| formula | space group | theory | net spin moment [μ_B/atom] |
|---|---|---|---|
| Ru$_{2}$RbO$_{5}$Cl | Cm | r²SCAN+rVV10 | 0.00 |
| Pb$_{2}$TlLa | P4/mmm | r2SCAN | 0.00 |
| Y3C5 | Cmmm | r2SCAN | 0.00 |
| Rb2LiIrBr6 | P-3m1 | HSEsol | 0.00 |
| LaOI (lanthanum oxyiodide) | P4/nmm | HSE06+D3 | 0.00 |
| BaH$_{2}$ (barium hydride) | P6$_{3}$/mmc | r²SCAN+rVV10 | 0.00 |
| NiCN$_{2}$ (nickel carbodiimide) | P6$_{3}$/mmc | r2SCAN | 0.00 |
| NbO$_{4}$Cl | Pc | r²SCAN+rVV10 | 0.00 |
| PbF$_{3}$ | R-3 | r²SCAN+rVV10 | 0.00 |
| AuCl3K | I4/m | r²SCAN+rVV10 | 0.00 |
| LaIr2B2C | I4/mmm | r2SCAN | 0.00 |
| ordered Zr$_{0.5}$Ti$_{0.5}$NiP | P2$_{1}$/m | r2SCAN | 0.00 |